Computed values

According to r2SCAN, PaLaGe$_{2}$O$_{8}$ (I$\bar{4}$m2) has an E above hull of 54 meV/atom, an energy of cohesion of 6.25 eV/atom, a ρ$_{calc}$ of 6.35 g/cm³ and a heat of formation with spin-orbit effects included of -2.856 eV/atom.
At the r2SCAN+U level, AlFe$_{3}$Na$_{4}$O$_{8}$ (P1) shows an E above hull of 14 meV/atom and a ρ$_{calc}$ of 3.24 g/cm³.
At the r2SCAN level, CsCN$_{3}$O$_{6}$ (P2$_{1}$/c) shows an E above hull of 473 meV/atom, an energy of cohesion of 4.02 eV/atom and a ρ$_{calc}$ of 2.92 g/cm³.
At the r2SCAN+rVV10 level, MgHoRbBr$_{6}$ (P$\bar{3}$1c) (remark: 4f levels left out) shows an E above hull of 22 meV/atom and a ρ$_{calc}$ of 3.95 g/cm³.
At the r2SCAN level, orthorhombic BeSiN$_{2}$ (Pna2$_{1}$) shows an E above hull of 0.0 meV/atom, an energy of cohesion of 5.91 eV/atom and a ρ$_{calc}$ of 3.24 g/cm³. When BeSiN2 (Pna21) is measured, the density is 3.24 g/cm³ (298 K, X-ray).
At the r2SCAN+rVV10 level, PaTlRbCl$_{6}$ (P$\bar{3}$1c) shows an E above hull of 43 meV/atom, an energy of cohesion of 4.05 eV/atom, a ρ$_{calc}$ of 3.91 g/cm³ and a heat of formation with spin-orbit effects included of -2.041 eV/atom.
At the r2SCAN level, VLa$_{3}$SrO$_{8}$ (Cmcm) shows an E above hull of 0.0 meV/atom, an energy of cohesion of 6.60 eV/atom and a ρ$_{calc}$ of 5.38 g/cm³.
At the r2SCAN level, Mg$_{3}$Eu$_{2}$H$_{10}$ (C2/m) shows an E above hull of 14 meV/atom, an energy of cohesion of 2.62 eV/atom and a ρ$_{calc}$ of 3.89 g/cm³.
According to r2SCAN, Pt$_{2}$CoK$_{2}$S$_{4}$ (C2/m) has an E above hull of 38 meV/atom, an energy of cohesion of 4.11 eV/atom, a ρ$_{calc}$ of 5.20 g/cm³ and a heat of formation with spin-orbit effects included of -0.808 eV/atom.
At the r2SCAN+U level, CaGeVO$_{5}$ (C2/c) shows an E above hull of 13 meV/atom and a ρ$_{calc}$ of 4.28 g/cm³.
At the r2SCAN level, Li2CuPdCl6 (P1) shows an E above hull of 51 meV/atom, an energy of cohesion of 3.10 eV/atom and a ρ$_{calc}$ of 3.18 g/cm³.
According to r2SCAN+U+rVV10, Fe$_{2}$Fr$_{2}$Cl$_{7}$ (Cm) has an E above hull of 103 meV/atom, a ρ$_{calc}$ of 3.48 g/cm³ and a heat of formation with spin-orbit effects included of -1.511 eV/atom.
At the r2SCAN+U level, MnSb4O6Cl2 (P212121) shows an E above hull of 0.0 meV/atom, a ρ$_{calc}$ of 4.87 g/cm³ and a heat of formation with spin-orbit effects included of -1.537 eV/atom.
According to r2SCAN+rVV10, SeBrCl$_{3}$ (Cc) has an E above hull of 23 meV/atom, an energy of cohesion of 2.03 eV/atom and a ρ$_{calc}$ of 3.23 g/cm³.
According to r2SCAN, Li3SbS3 (Pna21) has an E above hull of 0.0 meV/atom, an energy of cohesion of 3.41 eV/atom, a ρ$_{calc}$ of 2.88 g/cm³ and a heat of formation with spin-orbit effects included of -1.100 eV/atom.
At the r2SCAN level, CoBaKH$_{6}$ (F$\bar{4}$3m) shows an E above hull of 0.0 meV/atom, an energy of cohesion of 2.88 eV/atom and a ρ$_{calc}$ of 3.36 g/cm³.